First-principles data

Task: estimate the r2SCAN result for Cr4ReB3 [I4/mcm].
Answer: enthalpy of formation -0.21 eV atom⁻¹

Q: What does optB88-vdW give for cubic TiAgNiAl [#216]?
A: The enthalpy of formation is -0.30 eV atom⁻¹.

Q: What does PET-OMat (a learned potential that was trained on PBE), at its own relaxed structure and not DFT's give for orthorhombic NiB (nickel monoboride) [#63]?
A: The enthalpy of formation is -0.22 eV atom⁻¹.
Measurements on it find a formation enthalpy of -46.4 kJ/mol, or -0.24 eV/atom (orthorhombic, 298 K).

Task: estimate the r2SCAN+rVV10 result for monoclinic Rb2Nb2P2S11 [#11].
Answer: enthalpy of formation -0.94 eV atom⁻¹

Task: estimate the r2SCAN-L result for NbS [P-6m2].
Answer: enthalpy of formation -1.02 eV atom⁻¹

Task: estimate the r2SCAN+rVV10 result for orthorhombic RaBa(O2)2 [#62].
Answer: enthalpy of formation -2.09 eV atom⁻¹

Q: What does HSE06 give for tetragonal AuInS2 [#115]?
A: The enthalpy of formation is -0.35 eV atom⁻¹.

Q: What does r2SCAN+U give for monoclinic Bi2InCrO6 [#14]?
A: The enthalpy of formation is -1.72 eV atom⁻¹.

Q: What does r2SCAN+U give for a random alloy of Ni0.333Cu0.667Nb2O6 [#60]?
A: The enthalpy of formation is -2.56 eV atom⁻¹.

Q: What does r2SCAN give for orthorhombic Ca2AuZn5 [#63]?
A: The enthalpy of formation is -0.39 eV atom⁻¹.

Task: estimate the r2SCAN result for orthorhombic Ca4La6IrPd39Al10 [#25].
Answer: enthalpy of formation -0.82 eV atom⁻¹

Task: estimate the MS0 result for tetragonal Y2ZrIr3 [#123].
Answer: enthalpy of formation -0.78 eV atom⁻¹

Task: estimate the r2SCAN result for cubic Rb4PbMg3F12 [#229].
Answer: enthalpy of formation -3.29 eV atom⁻¹

Task: estimate the r2SCAN+rVV10 result for cubic LiZrPdAl [#215] (remark: doubtful: it includes the strain energy of another functional's geometry).
Answer: enthalpy of formation -0.53 eV atom⁻¹

Q: What does r2SCAN give for yavapaiite-type BaZr(PO4)2?
A: The enthalpy of formation is -3.08 eV atom⁻¹.

Task: estimate the r2SCAN+SOC result for rhombohedral AsSb2S4 [#166] (remark: doubtful: it includes the strain energy of another functional's geometry).
Answer: enthalpy of formation -0.06 eV atom⁻¹

Q: What does r2SCAN give for RuO2 [C2/m]?
A: The enthalpy of formation is -1.11 eV atom⁻¹.
Experiment gives RuO2 (P42/mnm) a formation enthalpy of -72.8 kcal/mol (298 K).

Q: What does r2SCAN give for trigonal NiAuSb2 [#164]?
A: The enthalpy of formation is -0.14 eV atom⁻¹.

Q: What does r2SCAN give for tetragonal AgGa3As2S2 [#115]?
A: The enthalpy of formation is -0.52 eV atom⁻¹.

Task: estimate the MS0 result for monoclinic Au8Sn3 [#12] (remark: doubtful: it includes the strain energy of another functional's geometry).
Answer: enthalpy of formation -0.09 eV atom⁻¹

Q: What does r2SCAN give for hexagonal Rb2TiSi3O9 [#176]?
A: The enthalpy of formation is -2.97 eV atom⁻¹.

Task: estimate the r2SCAN result for monoclinic LiMn2S4 [#10].
Answer: enthalpy of formation -0.98 eV atom⁻¹

Q: What does r2SCANh give for tetragonal ordered ZnSe0.2S0.8 [#119]?
A: The enthalpy of formation is -1.00 eV atom⁻¹.

Task: estimate the r2SCAN+D3(BJ) result for rhombohedral MgGa2GeO6 [#146].
Answer: enthalpy of formation -2.24 eV atom⁻¹